Computed values

At the the study of adsorption in HSE06 (starting from r2SCAN's structures) level, GaLaTe<sub>2</sub> (011) in No. 11 shows an adsorption energy of H by HSE06 of 0.58 eV.